DFT results

Task: estimate the r2SCAN meta-GGA result for orthorhombic BaMgH4 [Cmcm].
Answer: shortest Mg–H bond length 1.87 angstrom and shortest Ba–H bond length 2.65 angstrom

Q: What does GW (G0W0@r2SCAN) give for tetragonal BaAg2Hg2O4 [P4/nbm]?
A: The spectral weight of the quasiparticle peak at the VBM is 0.74 and the Z_CBM is 0.81.

Q: What does r2SCAN+rVV10 give for Cs2GeF6 (110) [Fm-3m] on a CsAu (110) [Pm-3m] substrate?
A: The work of interfacial separation is 0.37 J m-2, the shortest nearest-neighbour distance across the interface is 3.16 angstrom and the interfacial dipole is 0.18 eV.

Q: What does HSE06+SOC give for AlP/GaP on GaAs0.1875P0.8125(001)?
A: The band offset CBM(second layer) − CBM(first layer) is 0.521 eV, the band offset VBM(first layer) − VBM(second layer) is -0.637 eV, the computed Eg(first layer) is 2.229 eV and the computed Eg(second layer) is 2.112 eV.
Experimentally, the interface of AlP with GaP (zincblende) has a valence band offset of 0.55 eV (GaP's edge is the higher).

Q: What does r2SCAN meta-GGA give for tetragonal Sc2MnPdC [P4/mmm]?
A: The bare intraband plasma frequency ħω_p is 3.75 eV, the minimum Drude plasma frequency over polarization directions is 3.13 eV, the lowest bulk plasmon energy is 8.63 eV, the solar absorptance of an opaque sample is 47 %, the daylight transmittance of a 10 nm film is 41 % and the hyperbolic bandwidth is 0.00 eV.

Q: What does r2SCAN+rVV10 give for amorphous CaO-Al2O3-SiO2 (37.1 mol% SiO2 and 19.8 mol% Al2O3, balance CaO) (remark: a learned potential made the glass)?
A: The mass density (ρ) is 2.82 g/cm³.

Q: What does r2SCAN meta-GGA give for monoclinic Na2YScS4 [P2/m]?
A: The energy separation between the two highest valence bands is 0.00 eV.

Task: estimate the r2SCAN meta-GGA result for VFeRuIr [Pmmm].
Answer: real part ε1 of the complex permittivity for 633 nm light 1.2 and imaginary relative permittivity (2nk) at 633 nm 42

Task: estimate the r2SCAN meta-GGA result for tetragonal Ca2Au4InGe3 [P-4m2].
Answer: reflectance dip wavelength 530 nm and R_min at the reflectivity dip 43 %

Task: estimate the r2SCAN meta-GGA result for K3CoO2 [Pnma].
Answer: B0 29 GPa

Task: estimate the r2SCAN+rVV10 result for monoclinic LiAlV2S6 [C2].
Answer: computed E_gap 0.73 eV

Task: estimate the HLE17 result for tetragonal CsMg4SbBi2 [P4/mmm].
Answer: directionally averaged hole effective mass (harmonic mean) 0.392 m_0